- LaAlSe2 (Pmn21, #31): HSE06 volume of the unit cell 193.8 Å³, number of atoms in the cell 8
- GaVS4 (Cmmm, #65): PBEsol volume of the unit cell (12 atoms) 219.6 Å³
- Al3PAsSb (P3m1, #156): RPBE volume of the unit cell (6 atoms) 151.7 Å³
- HfZrPdS6 (P1, #1): SevenNet-l3i5+D3(BJ) (machine-learned potential) volume of the unit cell (9 atoms) 182.1 Å³
- RbCu3O4 (P4/mmm): r2SCAN+U+rVV10 volume of the unit cell 123.5 Å³, number of atoms in the cell 8
- Fe2Ni (Fd-3m, #227): PBE volume of the unit cell 281.0 Å³, number of atoms in the cell 24
- Li2Mg3W5N10 (R3m, #160): r2SCAN volume of the unit cell (hexagonal axes, Z = 3) 581.4 Å³
- CuGaCl4 (C2/m): MACE-MPA-0+D3(BJ) (machine-learned potential) volume of the unit cell 268.5 Å³, number of atoms in the cell 12
- La3BN4 (Pnma, #62): r2SCANh volume of the unit cell (Z = 4) 493.8 Å³
- Zr3PtC (Pnma, #62): r2SCAN+rVV10 volume of the unit cell 356.0 Å³, number of formula units Z 4, volume per atom 17.80 Å³
- Zr6CN3 (R3, #146): PBE volume of the unit cell (hexagonal axes) 442.7 Å³, number of atoms in the cell 30
- Pd3Co2 (Cmmm, #65): HSE06 volume of the unit cell (Z = 2) 143.2 Å³
- ScCoRhSi2 (I-4m2, #119): r2SCAN volume of the unit cell 144.6 Å³, number of atoms in the cell 10
- La5YO9 (P3m1): r2SCAN+rVV10 volume of the unit cell (Z = 1) 236.6 Å³, volume per atom 15.78 Å³
- Mn5Ge3N8 (P2221): r2SCAN volume of the unit cell (Z = 2) 370.6 Å³
- SrSnO3 (P4/mbm, #127): rigid-ion Morse (force field) volume of the unit cell 133.9 Å³, number of formula units Z 2